DFT results

- rhombohedral Zr6OS (R-3, #148): r2SCAN meta-GGA elastic constant (C11) 195 GPa, elastic constant (C12) 92.8 GPa, elastic constant (C13) 85.0 GPa, elastic constant (C33) 187 GPa, elastic constant (C44) 61.4 GPa, elastic constant (C14) -24.7 GPa
- tetragonal Al8Cr4Gd (I4/mmm, #139): r2SCAN meta-GGA mean Bader basin volume (Gd) 18.2 Å³, mean Bader basin volume (Cr) 16.7 Å³, mean Bader basin volume (Al) 15.9 Å³